{"formula": "ScHfPS2", "sg": "P3m1", "xc": "r²SCAN", "conventional cell volume (Z = 1) [Å³]": 110.6}
{"formula": "HgCd3O4", "sg": "Pmn2_1", "xc": "HSEsol", "conventional cell volume [Å³]": 257.1, "number of formula units Z": 2, "volume per atom [Å³]": 16.07}
{"formula": "La5YIn6", "sg": "Immm", "xc": "PBEsol", "conventional cell volume [Å³]": 690.7, "number of atoms in the cell": 24, "volume per atom [Å³]": 28.78}
{"formula": "SiO2", "sg": "P21", "xc": "PET-OMAD-S (machine-learned potential)", "conventional cell volume [Å³]": 184.0, "number of atoms in the cell": 12}
{"formula": "AlB2-type terbium diboride", "xc": "HSE06", "conventional cell volume (Z = 1) [Å³]": 36.57}
{"formula": "hafnium monocarbide", "sg": "P3m1", "xc": "PET-OMat-S (machine-learned potential)", "conventional cell volume [Å³]": 315.8, "number of atoms in the cell": 20, "volume per atom [Å³]": 15.79}
{"formula": "Ruddlesden-Popper Sr3Mo2O7", "sg": "I4/mmm", "xc": "r²SCAN", "conventional cell volume [Å³]": 325.4, "number of formula units Z": 2}
{"formula": "UPTe", "sg": "P4/nmm", "xc": "PBEsol+U", "remark": "doubtful", "conventional cell volume (6 atoms) [Å³]": 144.0}
{"formula": "PmCuPBr", "sg": "R-3m", "xc": "r2SCAN+rVV10", "conventional cell volume (hexagonal axes) [Å³]": 548.4, "number of formula units Z": 6}
{"formula": "MgCo3O4", "sg": "Amm2", "xc": "PBEsol", "remark": "not the ground state", "conventional cell volume [Å³]": 189.3, "number of formula units Z": 2}
{"formula": "zinc chromate", "sg": "Fd-3m", "xc": "r²SCAN", "conventional cell volume [Å³]": 565.0, "number of formula units Z": 8}
{"formula": "CoSnSi", "sg": "P21/m", "xc": "r²SCAN", "conventional cell volume [Å³]": 93.77, "number of atoms in the cell": 6, "volume per atom [Å³]": 15.63}
{"formula": "Hf2Si3Bi2", "sg": "Pm", "xc": "r2SCAN+rVV10", "conventional cell volume [Å³]": 1644, "number of atoms in the cell": 77}
{"formula": "LiSr2TaO5", "sg": "Ima2", "xc": "BEEF-vdW", "conventional cell volume [Å³]": 505.1, "number of formula units Z": 4}
{"formula": "NbSi4C5", "sg": "P3m1", "xc": "LDA", "conventional cell volume [Å³]": 108.8, "number of atoms in the cell": 10, "volume per atom [Å³]": 10.88}
{"formula": "Ga2Al3P2Sb3", "sg": "R3m", "xc": "HSE06", "conventional cell volume (hexagonal axes) [Å³]": 763.4, "number of atoms in the cell": 30}
{"formula": "Cu2Mn4Se5", "sg": "Cm", "xc": "r²SCAN", "conventional cell volume [Å³]": 502.5, "number of formula units Z": 2, "volume per atom [Å³]": 22.84}
{"formula": "BaZn2Al2Ga3", "sg": "Cm", "xc": "PBEsol", "conventional cell volume [Å³]": 312.6, "number of formula units Z": 2}
{"formula": "Y3Rh2In", "sg": "P4/mmm", "xc": "r2SCAN+SOC", "conventional cell volume [Å³]": 133.0, "number of atoms in the cell": 6}
{"formula": "Sr3Ga2As4", "sg": "C2/c", "xc": "r2SCAN+rVV10", "conventional cell volume [Å³]": 960.1, "number of formula units Z": 4, "volume per atom [Å³]": 26.67}
{"formula": "CsRbCd2Sb2", "sg": "P4mm", "xc": "HSEsol", "conventional cell volume [Å³]": 206.5, "number of formula units Z": 1}
{"formula": "TiIrAs", "sg": "Pnma", "xc": "r2SCAN+rVV10", "conventional cell volume [Å³]": 180.1, "number of formula units Z": 4}
{"formula": "CO2", "sg": "R-3c", "xc": "HSE06+D3", "conventional cell volume (hexagonal axes, Z = 24) [Å³]": 1093}
{"formula": "AuCuAl2", "sg": "P-3m1", "xc": "AM05", "conventional cell volume [Å³]": 65.53, "number of formula units Z": 1}
{"formula": "La2Ni2GeAs", "sg": "P-6m2", "xc": "SevenNet-l3i5 (machine-learned potential)", "conventional cell volume [Å³]": 125.7, "number of formula units Z": 1}
{"formula": "Ba16AcSn15O47F", "sg": "P1", "xc": "B3LYP", "conventional cell volume [Å³]": 1194, "number of atoms in the cell": 80}
{"formula": "niobium monosulfide", "sg": "P4/nmm", "xc": "vdW-DF3-opt2", "conventional cell volume [Å³]": 62.80, "number of formula units Z": 2}
{"formula": "Cs2LiAlI6", "sg": "P4/mmm", "xc": "PBE", "conventional cell volume (10 atoms) [Å³]": 418.4, "volume per atom [Å³]": 41.84}
{"formula": "InGaNAs", "sg": "Pm", "xc": "PBEsol", "conventional cell volume (8 atoms) [Å³]": 150.5}
{"formula": "Ba2SiSeS4", "sg": "Cm", "xc": "r²SCAN", "conventional cell volume (Z = 2) [Å³]": 448.8}
{"formula": "Cs2H4AsP", "sg": "Imm2", "xc": "r²SCAN", "conventional cell volume [Å³]": 372.2, "number of atoms in the cell": 16}
{"formula": "HfPt2Cu", "sg": "I4/mmm", "xc": "HISS", "conventional cell volume [Å³]": 123.1, "number of atoms in the cell": 8, "volume per atom [Å³]": 15.39}